Computed values

* ordered ZnTe₀.₅Se₀.₅ [I4̄2d], substitutional fluorine on the selenium site: hybrid DFT (HSE06) (+/−) defect level above the top of the valence band 1.57 eV, (+/−) defect level below the bottom of the conduction band 0.71 eV
* CdGeBi₂ [I4̄2d]: r2SCAN+rVV10 density 7.32 g cm⁻³, formation energy with respect to competing phases 167 meV per atom, cohesive energy 2.45 eV atom⁻¹, density of states at the Fermi level 0.07 per eV per atom
* Be₄Po₃Se [Pmn2₁], hydrogen interstitial: r2SCAN, against HSE06's band edges donor transition level below the conduction band minimum 2.22 eV, acceptor energy level EA measured from the top of the valence band 0.36 eV, deepest defect level measured from the nearest band edge 0.36 eV, ΔE_form(H_i, q = +1) at the VBM 1.57 eV
* Ti2Cu2Zn [I4/mmm]: DFT (r2SCAN) absorptive part of the interband relative permittivity at 3 eV 12, absorptive part of the interband relative permittivity at 5 eV 7.3
* BeMgCsF₅ [P1]: hybrid DFT (HSE06) lowest zone-center optical phonon frequency (negative if imaginary) 31.69 cm^-1
* MgAu(100) on top of RuTe₂(100): r2SCAN+rVV10 shortest distance across the interface 2.79 Å, interface dipole -1.19 eV
* Au₆ThRb₂ [P1], spin-restricted: r2SCAN+rVV10 density 11.56 g cm⁻³, cohesive energy 3.74 eV atom⁻¹, density of states at the Fermi level 0.344 per eV per atom
* RuNi₃Ti₈ [P4/mmm], 99Ru Mössbauer spectroscopy: DFT (r2SCAN) Ru IS vs. Ru metal 0.07 mm/s, ruthenium nuclear quadrupole coupling e²Qq 0.11 mm/s, Vzz(Ru) 1.43 ×10²¹ V/m², quadrupole asymmetry parameter for ruthenium 0.00
* ZnAuLa₂Si₂ [P6̄m2]: hybrid DFT (HSE06) (remark: doubtful: it includes the strain energy of another functional's geometry) formation enthalpy -0.8 eV atom⁻¹
* SrMgVF6 [P-31c], at 300 K: r2SCAN+U third-order anharmonic force in classically sampled thermal configurations as a percent of the harmonic force 21, % of heat-carrying phonon scattering from 4ph processes 9, percentage contribution of tunneling to thermal conductivity 10
* AlIr₂Cs₂As₂Se₂ [P4̄m2]: DFT (r2SCAN) K0 48 GPa
* ZnSnAs₂(100) on BeTe(100), lattice match 2: hybrid DFT (HSE06) (remark: not checked against measurements) valence band lineup (film measured from the substrate) 0.65 eV, conduction band lineup (film measured from the substrate) -1.07 eV
* MgBeSn2P4 [I-4]: DFT (r2SCAN) first moment of the normalized magnesium partial phonon density of states 266 cm^-1, first moment of the normalized beryllium partial phonon density of states 443 cm^-1, first moment of the normalized tin partial phonon density of states 137 cm^-1, first moment of the normalized phosphorus partial phonon density of states 284 cm^-1
* Ag₂HPO₄ [P3₁12], substitutional nickel on the silver site (5-fold site), 1/6 substitution: hybrid DFT (HSE06) (remark: doubtful: the moment doesn't fit the electron count, so bands are partly filled on this k-mesh) calculated largest energy gap near the Fermi level 1.289 eV, calculated electronic gap between occupied and empty levels 0.000 eV, total spin moment ms of the cell 1.5 Bohr magnetons, largest on-site spin moment 1.740 Bohr magnetons
* TiPoO₄ [P2₁2₁2]: r2SCANh calculated direct band gap 2.39 eV, density 7.15 g cm⁻³
* ScCu₃S₃ [R3̄]: r2SCAN shifted to the HSE06 gap calculated absorption edge offset above Eg 0.33 eV, photon energy hν at the 10 per micron onset of direct absorption 2.57 eV, direct-transition absorption coefficient α(589 nm) 0.00 per μm, maximum theoretical PV efficiency for a 0.5-micrometer-thick absorber (direct absorption only) 14.0 %
* melt-quenched amorphous C₆₁H₂₄B₁₅ (2.814 g/cm3): r2SCAN+rVV10 (remark: a learned potential made the glass; the glass is under strong stress) dielectric constant (electronic part) 8.92, static dielectric constant 10.0
* Ba₄Sb₂SiSe₁₁ [Cmc2₁]: r2SCAN+rVV10 NN Si–Se separation 2.25 Å, shortest Se–Se bond length 2.38 Å, NN Sb–Se separation 2.55 Å, NN Ba–Se separation 3.31 Å
* OsRuTe₄ [P2₁/c], start: HSE06: G0W0 from HSE06 lowest direct QP gap from one-shot GW starting from HSE06 0.59 eV, excess of the smallest direct quasiparticle bandgap over the fundamental one in one-shot GW from HSE06 0.13 eV
* Yb₆TeO₁₂ [R3̄]: DFT (r2SCAN) E above hull 0.0 meV per atom, cohesive energy 5.63 eV atom⁻¹, density 9.17 g cm⁻³, heat of formation with spin-orbit effects included -3.107 eV atom⁻¹
* Ca2LaInSe4 [P2/m]: r2SCAN+rVV10 K0 48 GPa
* V₂MgSr₃O₉ [P3̄m1]: DFT (r2SCAN) E above hull 92 meV per atom, cohesive energy 5.81 eV atom⁻¹, density 5.09 g cm⁻³
* BiSeO [I4/mmm], P = 4 GPa: DFT (r2SCAN) lowest zone-center optical phonon frequency (negative if imaginary) 53.21 cm^-1
* V₂SrBa₂O₈ [R3m]: r2SCAN shifted to the HSE06 gap photon energy hν at the 1 per micron onset of direct absorption 5.50 eV, calculated absorption edge offset above Eg 0.15 eV, photon energy hν at the 10 per micron onset of direct absorption 5.54 eV, direct-transition absorption coefficient α(589 nm) 0.00 per μm, maximum theoretical PV efficiency for a 0.5-micrometer-thick absorber (direct absorption only) 0.0 %